DFT results

When Ag₃Au₄Zn₂ (C2/m, monoclinic) is calculated with r2SCAN meta-GGA, the N(E_F) with SOC is 0.24 per eV per atom.
When KIrS₂ (P-3m1, trigonal) is calculated with DFT-LDA, the modulus of rigidity (Hill average) is 46.44 GPa, the E_Hill is 118.8 GPa, the elastic modulus C11 is 178.2 GPa, the elastic modulus C12 is 69.52 GPa and the elastic modulus C13 is 49.07 GPa.
We ran r2SCAN meta-GGA on Pt7Ni2 (P-31m) (+0.8% biaxial strain in the (11-20) plane) (remark: without LO-TO splitting) and found that its highest phonon wavenumber at q = 0 (without LO–TO splitting) is 196 cm⁻¹.
We ran r2SCAN+U on Ca₂HfWO₆ (P2₁/c, monoclinic) and found that its first moment of the normalized calcium partial phonon density of states is 207 cm⁻¹, its first moment of the normalized hafnium partial phonon density of states is 166 cm⁻¹, its first moment of the normalized tungsten partial phonon density of states is 180 cm⁻¹ and its first moment of the normalized oxygen partial phonon density of states is 416 cm⁻¹.
We ran r2SCAN+rVV10 on NaTl₂InCl₆ (I4/m, tetragonal) and found that its electron DOS effective mass is 0.76 m_e, its conduction band effective density of states N_c at 300 K is 1.7e+19 per cm³, its energy offset of the second conduction band from the first is 2.28 eV, its hole effective mass is 4.2 m_e, its valence-band density-of-states effective mass is 8.0 m_e and its effective valence band density of states (300 K) is 5.6e+20 per cm³.
When ScTi₆Sn₄ (R-3m, rhombohedral) is calculated with r2SCAN meta-GGA, the (ρλ)_max (worst transport axis) is 38.9 ×10⁻¹⁶ Ω m² and the spin polarization of the current is -26 %.
We ran r2SCAN meta-GGA on Fe3NiSi4 (R3) and found that its formation energy is -0.34 eV atom⁻¹.
We ran r2SCAN meta-GGA on Ag₂AuGe (C2/c, monoclinic) and found that its average Ag Bader charge is 0.10 e, its average Au Bader charge is -0.47 e and its average Ge Bader charge is 0.28 e.
We ran r2SCAN + SOC on Ag2InGaO4 (P-3m1) (remark: The undoped crystal's own electrons and holes change the coefficient by 10 μV/K or more up to 10¹⁸ per cm³ at 600 K and up to 10¹⁹ at 900 K, and the second set's often at heavier doping and lower temperature too. Those values, of which some even have their sign reversed, hang on the gap, and on giving electrons and holes the same relaxation time. r2SCAN usually makes a gap too narrow. HSE06 gives these bands a gap of 1.74 eV) and found that its intrinsic S at T = 600 K (DOS scattering model) is -649 uV/K and its intrinsic S at T = 900 K (DOS scattering model) is -425 uV/K.
When TiVS₂Te₂ (P-6m2, hexagonal) is calculated with rVV10, the elastic modulus C13 is 19.62 GPa, the elastic modulus C33 is 48.80 GPa, the elastic modulus C44 is 6.19 GPa, the maximum atom-resolved spin moment is 0.913 Bohr magnetons and the Poisson's ratio from the Hill-averaged bulk and shear moduli is 0.352.
When ZnIn₂GeO₆ (P-6m2, hexagonal) is calculated with DFT (PBEsol), the theoretical electronic band gap is 0.00 eV.
When ScGaS₃ (Pnma, orthorhombic) is calculated with r2SCAN meta-GGA, the static relative permittivity is 10.1.
When Ba₂YGaS₅ (P-1, triclinic) is calculated with r2SCAN+rVV10, the average Ba Bader charge is 1.50 e, the average Y Bader charge is 2.03 e, the average Ga Bader charge is 1.25 e and the average S Bader charge is -1.26 e.
We ran r2SCAN meta-GGA on YScNi2 (Amm2) and found that its unscreened Drude plasma frequency ħω_p is 4.07 eV, its minimum unscreened ħω_p over polarizations is 2.91 eV, its ħω of the lowest plasmon is 7.56 eV, its plasmonic quality factor −ε_1/ε_2 at 633 nm is 0.21, its fraction of incident sunlight absorbed by an opaque specimen is 40 % and its luminous transmittance of a 10 nm thick film is 25 %.
When TmMn₆Ge₆ (P6/mmm, hexagonal) is calculated with r2SCAN meta-GGA, the stiffness coefficient c11 is 272 GPa, the stiffness coefficient c12 is 65.6 GPa, the stiffness coefficient c13 is 58.2 GPa, the stiffness coefficient c33 is 322 GPa and the stiffness coefficient c44 is 85.1 GPa.
We ran HSE06 + SOC on valence-band holes in Ca₂NF (Fd-3m, cubic) (remark: The holes are so heavy that they may hop rather than move in bands, which the calculation assumes) and found that its thermopower at 300 K for a doping level of 1e+18 cm⁻³ is 844 uV/K, its thermopower at 300 K for a doping level of 1e+19 cm⁻³ is 646 uV/K, its thermopower at 300 K for a doping level of 1e+20 cm⁻³ is 448 uV/K and its thermopower at 300 K for a doping level of 1e+21 cm⁻³ is 254 uV/K.